DFT results

r²SCAN+rVV10 gives ZnTe(100) with a KF(100) overlayer a work per unit area to separate the interface into two free surfaces of 0.364 J m-2, a minimum atom–atom distance between film and substrate of 2.02 Å and a potential step due to the interface dipole of -2.68 eV.
r²SCAN+rVV10 predicts that the Cr(110)–TiSi-terminated Ti5Si3(10−11) interface has a reversible work per unit area to separate the interface into two free surfaces of 3.46 J m-2, an adhesion work (no more than twice the surface energy of the metal) of 3.46 J m-2, an equilibrium wetting angle θeq of 84 deg and an interfacial distance of 1.86 Å.
r²SCAN+rVV10 gives Fm-3m TmN(100) on P42/mnm MgSb2O6(001), fit 2 a work per unit area to separate the interface into two free surfaces of 2.47 J m-2, a minimum atom–atom distance between film and substrate of 2.17 Å and a potential step due to the interface dipole of -2.71 eV.
r²SCAN+rVV10 gives Cu(111) with a Mo3B2(100) overlayer, coincidence cell 4 a work per unit area to separate the interface into two free surfaces of 4.05 J m-2, a minimum atom–atom distance between film and substrate of 2.05 Å and a ΔΦ (film relative to the substrate) of -0.241 eV.
r²SCAN+rVV10 predicts that Ca3BiN(110) with a NbAs2(001) overlayer, coincidence cell 2 (remark: this method failed a lab check: work of separation) has a work per unit area to separate the interface into two free surfaces of 1.35 J m-2.
r²SCAN+rVV10 predicts that Nb2GaC(0001) with an Au(111) overlayer, coincidence cell 2 has a work per unit area to separate the interface into two free surfaces of 3.87 J m-2, a minimum atom–atom distance between film and substrate of 2.69 Å and a ΔΦ (film relative to the substrate) of 0.614 eV.
r²SCAN+rVV10 predicts that P41212 Ti5Si4(001) on Fm-3m BaSe(100) (remark: this method failed a lab check: work of separation) has a work per unit area to separate the interface into two free surfaces of 1.45 J m-2.
r²SCAN+rVV10 predicts that P42/mnm TiO2(110) on R-3m YOF(0001) has a work per unit area to separate the interface into two free surfaces of 0.564 J m-2, a minimum atom–atom distance between film and substrate of 1.88 Å and a potential step due to the interface dipole of 0.529 eV.
r²SCAN+rVV10 predicts that CaSe(100) with a RuTe2(100) overlayer has a work per unit area to separate the interface into two free surfaces of 0.355 J m-2, a minimum atom–atom distance between film and substrate of 3.33 Å and a potential step due to the interface dipole of 0.358 eV.
r²SCAN+rVV10 predicts that AlN(10-10) with a Sn(100) overlayer (remark: this method failed a lab check: work of separation) has a work per unit area to separate the interface into two free surfaces of 1.13 J m-2.
r²SCAN+rVV10 gives Fm-3m NbC(100) on F-43m AlAs(110) (remark: this method failed a lab check: work of separation) a work per unit area to separate the interface into two free surfaces of 0.841 J m-2.
r²SCAN+rVV10 predicts that the TiN(001)–ZrO2-terminated BaZrO3(001) interface (remark: this method failed a lab check: a work of adhesion's change between two substrates) has a reversible work per unit area to separate the interface into two free surfaces of 0.900 J m-2, an adhesion work (no more than twice the surface energy of the metal) of 0.902 J m-2 and an equilibrium wetting angle θeq of 120 deg.
r²SCAN+rVV10 gives the Ir(001)–LaOCl(001) interface (remark: this method failed a lab check: a work of adhesion's change between two substrates) a reversible work per unit area to separate the interface into two free surfaces of 0.82 J m-2, an adhesion work (no more than twice the surface energy of the metal) of 0.82 J m-2 and an equilibrium wetting angle θeq of 140 deg.
r²SCAN+rVV10 predicts that ZnTe(110) with a La2SiO5(010) overlayer has a work per unit area to separate the interface into two free surfaces of 0.637 J m-2, a minimum atom–atom distance between film and substrate of 1.89 Å and a potential step due to the interface dipole of -0.314 eV.
r²SCAN+rVV10 predicts that Sb(0001) with a TaNi3(001) overlayer has a work per unit area to separate the interface into two free surfaces of 2.37 J m-2, a minimum atom–atom distance between film and substrate of 2.42 Å and a ΔΦ (film relative to the substrate) of 0.695 eV.
r²SCAN+rVV10 predicts that PdS2(001) with a NdOCl(001) overlayer has a work per unit area to separate the interface into two free surfaces of 0.377 J m-2, a minimum atom–atom distance between film and substrate of 3.29 Å and a potential step due to the interface dipole of 0.142 eV.
r²SCAN+rVV10 gives NdRhO3(001) with an Al(110) overlayer (remark: this method failed a lab check: work of separation) a work per unit area to separate the interface into two free surfaces of 3.19 J m-2.
r²SCAN+rVV10 predicts that ZrSiO4(100) with an AlSb(110) overlayer has a work per unit area to separate the interface into two free surfaces of 1.08 J m-2, a minimum atom–atom distance between film and substrate of 1.83 Å and a potential step due to the interface dipole of 0.667 eV.
r²SCAN+rVV10 gives Ba2HfS4(001) with a RuSi(100) overlayer a work per unit area to separate the interface into two free surfaces of 1.30 J m-2, a minimum atom–atom distance between film and substrate of 2.39 Å and a potential step due to the interface dipole of 1.41 eV.
r²SCAN+rVV10 predicts that SrZn2As2(10-11) with an AlInN2(110) [wurtzite (10-10)] overlayer has a work per unit area to separate the interface into two free surfaces of 1.37 J m-2, a minimum atom–atom distance between film and substrate of 1.95 Å and a potential step due to the interface dipole of 0.318 eV.
r²SCAN+rVV10 gives Ag(111) with a Pt(111) overlayer a work per unit area to separate the interface into two free surfaces of 3.06 J m-2, a minimum atom–atom distance between film and substrate of 2.65 Å and a ΔΦ (film relative to the substrate) of 1.35 eV.
r²SCAN+rVV10 gives the K(110)–MgF2(100) interface (remark: this method failed its lab check) a reversible work per unit area to separate the interface into two free surfaces of 0.34 J m-2, an adhesion work (no more than twice the surface energy of the metal) of 0.26 J m-2 and an equilibrium wetting angle θeq of 0 deg.
r²SCAN+rVV10 gives As2Te3(100) with a Ti2AlN(0001) overlayer (remark: this method failed a lab check: work of separation) a work per unit area to separate the interface into two free surfaces of 3.11 J m-2.
r²SCAN+rVV10 predicts that the Mg(0001)–TiC(001) interface has a reversible work per unit area to separate the interface into two free surfaces of 1.72 J m-2, an adhesion work (no more than twice the surface energy of the metal) of 1.33 J m-2, an equilibrium wetting angle θeq of 0 deg and an interfacial distance of 2.02 Å. As measured, Mg on TiC has a work of adhesion of 0.416 J/m² (ceramic, 1023 K, liquid metal, from contact angle and surface tension, sessile drop).